tetragonal Ca2RuAuN (P4/mmm) by r2SCAN -> permittivity at 633 nm (ε1) -6.2, permittivity at 633 nm (ε2) 10
orthorhombic YPdIn4 (Cmcm) by r2SCAN -> permittivity at 633 nm (ε1) -7.5, permittivity at 633 nm (ε2) 31
orthorhombic Ba2PtAuIn4 (Amm2) by r2SCAN -> permittivity at 633 nm (ε1) -0.93, permittivity at 633 nm (ε2) 17
tetragonal Au3GeSb2 (I4/mmm) by r2SCAN -> permittivity at 633 nm (ε1) -29, permittivity at 633 nm (ε2) 22
orthorhombic NiCoPdS4 (Imma) by r2SCAN -> permittivity at 633 nm (ε1) 2.7, permittivity at 633 nm (ε2) 17
CaBi2F11 (Ibam) by r2SCAN -> permittivity at 633 nm (ε1) 2.0, permittivity at 633 nm (ε2) 0.06
BaCa2LaPt (P4/mmm) by r2SCAN -> permittivity at 633 nm (ε1) -2.8, permittivity at 633 nm (ε2) 13
YPt3Cu2 (P6/mmm) by r2SCAN -> permittivity at 633 nm (ε1) -5.0, permittivity at 633 nm (ε2) 26
orthorhombic SrMg4Al (Pmma) by r2SCAN -> permittivity at 633 nm (ε1) -19, permittivity at 633 nm (ε2) 27
tetragonal BaAu4In2 (I4/mmm) by r2SCAN -> permittivity at 633 nm (ε1) -14, permittivity at 633 nm (ε2) 21
tetragonal Zr3Cu2 (I4/mmm) by r2SCAN -> permittivity at 633 nm (ε1) -1.5, permittivity at 633 nm (ε2) 24
hexagonal Rh2Zn4GeSi (P-6m2) by r2SCAN -> permittivity at 633 nm (ε1) 6.3, permittivity at 633 nm (ε2) 12